DFT results

According to PBEsol, harmonic, Be2 Cu1 Te4 Tl1 (space group I-4, No. 82) has a ratio of the lowest phonon gap's upper edge to its lower by PBEsol (1 if there is no gap) of 2.31, a zero-point energy by PBEsol of 34.9 meV per atom and a vibrational entropy at 298 K by PBEsol of 292.0 J/(mol K).